Simulation summary

[DFT-HSE06] InGaZnO4 (space group P2/m), Al on Ga's site next to interstitial F, an ordered alloy (remark: Al_Ga–F_i can rearrange into a lower defect; shallow levels aren't counted): highest stable charge = 2 e, lowest stable charge = -1 e
[DFT-r2SCAN] Ba4 Li1 O12 Sb3 (space group Im-3m) (remark: without LO-TO splitting): top optical phonon = 720 cm⁻¹
[DFT-r2SCAN] 2H-CuScO2, spin polarization neglected: energy of formation = -2.6 eV per atom
[DFT-HSE06] CdI2-type VCl2 (space group P-3m1): sizes of the largest moments within atomic spheres (V) = 2.48 μB